First-principles data

Within r2SCAN, NiAs-type MoN (P6₃/mmc) is found to have a cell volume of 40.02 Å³ and a number of atoms in the cell of 4.
RbAgNpBr6 (P-31c) was studied in r2SCAN+U, where its cell volume V equals 703.4 Å³ and its number of formula units Z equals 2.
cubic K₄Mg₃NiF₁₂ (Im3̄m) was studied in PBEsol, where its unit cell volume (40 atoms) equals 509.2 Å³.
trigonal ZrTi₃C₂ (P3̄m1) was studied in revTPSS, where its volume of the conventional unit cell equals 169.2 Å³ and its number of atoms in the cell equals 12.
Within PBEsol, wurtzite MgTe is found to have a cell volume of 133.6 Å³ and a number of atoms in the cell of 4.
Ag2Ga2SSe3 (C2) was studied in HSE06, where its volume of the unit cell equals 387.7 Å³ and its number of formula units Z equals 2.
Within PBEsol, cubic Nb (Fd3̄m) is found to have a cell volume V (24 atoms) of 437.2 Å³.
Within r2SCAN, rhombohedral Sc₃InS₆ (R3) is found to have a cell volume (hexagonal axes) of 643.8 Å³, a number of atoms in the cell of 30 and a volume per atom of 21.46 Å³.
Na2(NO3)I (R32) was studied in r2SCAN, where its unit cell volume (hexagonal axes) equals 405.7 Å³ and its number of formula units Z equals 3.
Within MACE-MPA-0 (machine-learned potential), tetragonal NbVW (P4/nmm) is found to have a cell volume V of 96.01 Å³ and a number of formula units Z of 2.
rhombohedral CsIO₃ (R3m) was studied in PBEsol, where its conventional cell volume (hexagonal axes) equals 293.2 Å³, its number of formula units Z equals 3 and its volume per atom equals 19.55 Å³.
Within rigid-ion Morse (force field), cubic TiSiO₄ (F4̄3m) is found to have a unit cell volume (Z = 4) of 480.2 Å³ and a volume per atom of 20.01 Å³.
tetragonal Mg₂NCl (I4̄2d) was studied in r2SCAN, where its conventional cell volume (Z = 4) equals 282.4 Å³.
hexagonal Ca₃Ga₄Ge₂ (P6̄2m) was studied in r2SCAN, where its volume of the conventional unit cell (9 atoms) equals 191.0 Å³.
hexagonal Nb₂BSb (P6₃/mmc) was studied in r2SCAN, where its unit cell volume equals 132.0 Å³ and its number of formula units Z equals 2.
monoclinic Ga₅P₃As₂ (C2) was studied in r2SCAN, where its unit cell volume equals 423.6 Å³, its number of formula units Z equals 2 and its volume per atom equals 21.18 Å³.